{"compound": "Ta4ReSi3", "space_group": "No. 140", "method": "DFT (r2SCAN)", "theoretical density [g/cm3]": 13.56, "decomposition energy ΔEd (compound minus competing phases) [meV/atom]": 50, "atomization energy per atom [eV/atom]": 7.24, "total density of states (TDOS) at EF [per eV per atom]": 0.62}
{"compound": "β-carborundum", "method": "GW (G0W0@PBE)", "computed VBM–CBM gap [eV]": 2.15, "lab value": "band gap = 2.39 eV (3C)"}
{"compound": "ZrAg2Cd", "space_group": "No. 225", "method": "DFT-PBEsol", "B0 [GPa]": 119}
{"compound": "ThIr3Si2", "space_group": "No. 191", "method": "r2SCAN+rVV10", "net magnetization [Bohr magnetons per atom]": 0.00}